Simulation summary

Calculations on orthorhombic Zn8Au2Pd (Imm2) with DFT (r2SCAN) yield a N_4d(EF) of Pd in states/(eV·Pd atom) of 0.12, a N_5d(EF) of Au in states/(eV·Au atom) of 0.055 and a N_3d(EF) of Zn in states/(eV·Zn atom) of 0.005.
Calculations on trigonal Zn6RhNi2 (P-3m1) with DFT (r2SCAN) yield a N_3d(EF) of Ni in states/(eV·Ni atom) of 0.81, a N_4d(EF) of Rh in states/(eV·Rh atom) of 0.76 and a N_3d(EF) of Zn in states/(eV·Zn atom) of 0.010.
With DFT (r2SCAN), we obtain for orthorhombic SnZn3Ca2 (Fmmm) a N_3d(EF) of Ca in states/(eV·Ca atom) of 0.43, a N_3d(EF) of Zn in states/(eV·Zn atom) of 0.005, a N_5s(EF) of Sn in states/(eV·Sn atom) of 0.013 and a N_5p(EF) of Sn in states/(eV·Sn atom) of 0.33.
Calculations on tetragonal Ru5Zr4Sc (P4/mmm) with DFT (r2SCAN) yield a N_3d(EF) of Sc in states/(eV·Sc atom) of 0.21, a N_4d(EF) of Zr in states/(eV·Zr atom) of 0.20 and a N_4d(EF) of Ru in states/(eV·Ru atom) of 0.18.
Calculations on orthorhombic Al5PdRhSr (Imm2) with DFT (r2SCAN) yield a N_4d(EF) of Sr in states/(eV·Sr atom) of 0.38, a N_4d(EF) of Rh in states/(eV·Rh atom) of 0.44, a N_4d(EF) of Pd in states/(eV·Pd atom) of 0.16 and a N_3p(EF) of Al in states/(eV·Al atom) of 0.36.
With DFT (r2SCAN), we obtain for tetragonal Ga5RuY (P4/mmm) a N_4d(EF) of Y in states/(eV·Y atom) of 0.34, a N_4d(EF) of Ru in states/(eV·Ru atom) of 0.59, a N_4s(EF) of Ga in states/(eV·Ga atom) of 0.027 and a N_4p(EF) of Ga in states/(eV·Ga atom) of 0.21.
With DFT (r2SCAN), we obtain for tetragonal Zr5B2Te (I4/mcm) a N_4d(EF) of Zr in states/(eV·Zr atom) of 1.05, a N_2p(EF) of B in states/(eV·B atom) of 0.17, a N_5s(EF) of Te in states/(eV·Te atom) of 0.016 and a N_5p(EF) of Te in states/(eV·Te atom) of 0.067.
Calculations on orthorhombic ordered Hf0.5Zr0.5CoH3 (Amm2) with DFT (r2SCAN) yield a N_5d(EF) of Hf in states/(eV·Hf atom) of 0.61, a N_4d(EF) of Zr in states/(eV·Zr atom) of 0.73, a N_3d(EF) of Co in states/(eV·Co atom) of 0.57 and a N_1s(EF) of H in states/(eV·H atom) of 0.010.
Calculations on orthorhombic Ag5Se2S (Imm2) with DFT (r2SCAN) yield a N_4d(EF) of Ag in states/(eV·Ag atom) of 0.23, a N_4p(EF) of Se in states/(eV·Se atom) of 0.94 and a N_3p(EF) of S in states/(eV·S atom) of 0.76.
Calculations on tetragonal Al3MgCa (I-4m2) with DFT (r2SCAN) yield a N_3d(EF) of Ca in states/(eV·Ca atom) of 0.28 and a N_3p(EF) of Al in states/(eV·Al atom) of 0.23.
With DFT (r2SCAN), we obtain for trigonal Al2BaGeSi (P3m1) a N_5d(EF) of Ba in states/(eV·Ba atom) of 0.11, a N_3p(EF) of Al in states/(eV·Al atom) of 0.034, a N_4s(EF) of Ge in states/(eV·Ge atom) of 0.008, a N_4p(EF) of Ge in states/(eV·Ge atom) of 0.11 and a N_3p(EF) of Si in states/(eV·Si atom) of 0.092.
Calculations on orthorhombic SnCoMg (Pnma) with DFT (r2SCAN) yield a N_3d(EF) of Co in states/(eV·Co atom) of 0.52, a N_5s(EF) of Sn in states/(eV·Sn atom) of 0.018 and a N_5p(EF) of Sn in states/(eV·Sn atom) of 0.21.
With DFT (r2SCAN), we obtain for Sc2TaNbC4 (P2/m) a N_3d(EF) of Sc in states/(eV·Sc atom) of 0.083, a N_5d(EF) of Ta in states/(eV·Ta atom) of 0.10, a N_4d(EF) of Nb in states/(eV·Nb atom) of 0.12 and a N_2p(EF) of C in states/(eV·C atom) of 0.15.
With DFT (r2SCAN), we obtain for hexagonal CuZr5Ge3 (P63/mcm) a N_4d(EF) of Zr in states/(eV·Zr atom) of 1.01, a N_3d(EF) of Cu in states/(eV·Cu atom) of 0.10, a N_4s(EF) of Ge in states/(eV·Ge atom) of 0.013 and a N_4p(EF) of Ge in states/(eV·Ge atom) of 0.12.
Calculations on orthorhombic CuIr3Ti4 (Fmmm) with DFT (r2SCAN) yield a N_3d(EF) of Ti in states/(eV·Ti atom) of 0.96, a N_5d(EF) of Ir in states/(eV·Ir atom) of 0.32 and a N_3d(EF) of Cu in states/(eV·Cu atom) of 0.089.
Calculations on orthorhombic PdHf2Si2 (Immm) with DFT (r2SCAN) yield a N_5d(EF) of Hf in states/(eV·Hf atom) of 0.75, a N_4d(EF) of Pd in states/(eV·Pd atom) of 0.32 and a N_3p(EF) of Si in states/(eV·Si atom) of 0.17.